First-principles data

According to DFT (r2SCAN), Cu3Ta7O19 (space group P63/m) has a unit cell volume of 679.2 Å³ and a number of formula units Z of 2.
At the GFN1-xTB (tight binding) level, WSSe (space group P3̄m1, trigonal) shows a unit cell volume (6 atoms) of 107.7 Å³.
According to vdW-DF3-opt2, MgY₃O (space group Pm3̄m, cubic) has a unit-cell volume of 110.5 Å³ and a number of formula units Z of 1.
According to PBE+D3(BJ), PtCdSb3 (space group I4mm) has a conventional cell volume (Z = 2) of 228.3 Å³.
At the DFT (r2SCAN) level, PdGaAl (space group I4mm, tetragonal) shows a volume of the unit cell (Z = 2) of 89.88 Å³.
At the DFT (r2SCAN) level, Cu2SiTe3 (space group Cc) shows a cell volume V (Z = 4) of 623.8 Å³.
According to DFT (LDA), Al₄P₃ (space group R3̄m, rhombohedral) has a unit cell volume (hexagonal axes, 21 atoms) of 344.1 Å³ and a volume per atom of 16.38 Å³.
At the PET-OMat-S (machine-learned potential) level, HfTaNbC₃ (space group P4mm, tetragonal) shows a volume of the unit cell of 140.3 Å³ and a number of formula units Z of 2.
At the r2SCAN+rVV10 level, SbBO3 (space group R3m) shows a unit cell volume (hexagonal axes) of 188.6 Å³ and a number of formula units Z of 3.
At the hybrid DFT (HSE06) level, Pd3Al (space group Immm) shows a conventional cell volume (Z = 2) of 116.5 Å³.
At the DFT (PBEsol) level, VNb₂Pt (space group P4₂/mmc, tetragonal) shows a unit cell volume (Z = 2) of 127.0 Å³ and a volume per atom of 15.87 Å³.
At the SevenNet-l3i5 (machine-learned potential) level, zinc selenide (ZnSe) (space group C222, orthorhombic) shows a volume of the conventional unit cell (Z = 6) of 258.3 Å³.
At the DFT (PBEsol) level, Lu2GaAl2N5 (space group I-4m2) shows a volume of the conventional unit cell of 257.1 Å³ and a number of formula units Z of 2.
According to DFT (r2SCAN), GaSO3H (space group P-1) has a cell volume (Z = 2) of 158.9 Å³.
According to vdW-DF-C09, SnGeN2 (space group Ima2) has a volume of the unit cell of 227.2 Å³ and a number of atoms in the cell of 16.
At the r2SCAN+U level, ferric arsenate (FeAsO₄) (space group P3₁21, trigonal) shows a unit-cell volume (18 atoms) of 265.1 Å³ and a volume per atom of 14.73 Å³.
According to DFT (PBEsol), InGaPSb (space group Pmm2, orthorhombic) has a unit cell volume of 107.4 Å³, a number of formula units Z of 1 and a volume per atom of 26.84 Å³.
At the PET-MAD-S 1.6 (machine-learned potential) level, CaTeF₆ (space group C2/m, monoclinic) shows a unit cell volume of 300.0 Å³ and a number of formula units Z of 2.
According to PET-OMAD-S (machine-learned potential), La₂CuAuZn₄SnGe (space group Amm2, orthorhombic) has a volume of the unit cell of 395.0 Å³ and a number of formula units Z of 2.
At the DFT (r2SCAN) level, Ca2Pd3As (space group R-3m) shows a unit cell volume (hexagonal axes) of 339.1 Å³, a number of formula units Z of 3 and a volume per atom of 18.84 Å³.
According to DFT (PBEsol), MoFe₂B₄ (space group Immm, orthorhombic) has a unit cell volume (Z = 2) of 113.4 Å³.
At the DFT (r2SCAN) level, germanium dioxide (GeO₂) (space group I4̄m2, tetragonal) shows a unit-cell volume of 410.6 Å³ and a number of atoms in the cell of 24.
At the DFT (r2SCAN) level, CsAuHg (space group Pmma) shows a volume of the conventional unit cell of 224.2 Å³ and a number of formula units Z of 2.
At the DFT (r2SCAN) level, RbK₂Cu₃As₂ (space group R3̄m, rhombohedral) shows a unit cell volume (hexagonal axes, 24 atoms) of 600.9 Å³.